Computed values

| Formula | Symmetry | Method | Stiffness matrix element C<sub>11</sub> [GPa] | Stiffness matrix element C<sub>12</sub> [GPa] | Stiffness matrix element C<sub>13</sub> [GPa] | Stiffness matrix element C<sub>33</sub> [GPa] | Stiffness matrix element C<sub>44</sub> [GPa] | Stiffness matrix element C<sub>14</sub> [GPa] |
|---|---|---|---|---|---|---|---|---|
| rhombohedral Co<sub>3</sub>CuSb<sub>12</sub> | R-3 | r²SCAN | 149 | 48.4 | 53.0 | 143 | 54.6 | -9.1 |